DFT results

formula & space group & system & theory & ΔE_f [eV atom⁻¹] & expt. \\
\hline
IrCuAl & P3m1 & - & r2SCAN & -0.24 & - \\
NbCu & P6₃/mmc & - & r2SCAN & 0.56 & - \\
KIO₂F₂ & Pca2₁ & - & r²SCAN+rVV10 & -1.57 & formation enthalpy -876.6 kJ/mol (single crystal, 298 K) \\
211 MAX phase Nb₂AlC & - & - & PBEsol & -0.59 & - \\
Ca₇MgTi₈O₂₄ & R3 & - & r2SCAN & -3.40 & - \\
BiHg₂BeF₇ & P1 & - & r2SCAN & -2.37 & - \\
CaLaNi₄Zn₆ & P6/mmm & no spin & r2SCAN & -0.32 & - \\
BaSbH & P21/m & - & r2SCAN & -0.70 & - \\